When triclinic Rb₄Hf₄Ge₃O₁₆ [P1] is calculated with r2SCANh, the E_form is -2.74 eV/atom.
When rhombohedral CuCNSe [R3m] is calculated with PBEsol+D3(BJ) (remark: doubtful: it includes the strain energy of another functional's geometry), the E_form is 0.51 eV/atom.
When K3Lu3Se4S2 [C2/m] is calculated with DFT-PBEsol, the E_form is -1.73 eV/atom.
When orthorhombic aluminum telluride Al₂Te₅ [Cmc2₁] is calculated with r2SCAN+rVV10, the E_form is -0.38 eV/atom.
When orthorhombic Ca-Ni-In compound CaNi₂In₃ [Cmcm] is calculated with DFT-r2SCAN, the E_form is -0.29 eV/atom.
When monoclinic K₂TlY₂ScS₆ [C2/m] is calculated with B3LYP, the E_form is -2.00 eV/atom.
When orthorhombic strontium zinc gallium germanide SrZn₂GaGe [Imm2] is calculated with DFT-r2SCAN, the E_form is -0.42 eV/atom.
When orthorhombic Ag₂SbOF₅ [Imm2] is calculated with DFT-HSE06, the E_form is -1.69 eV/atom.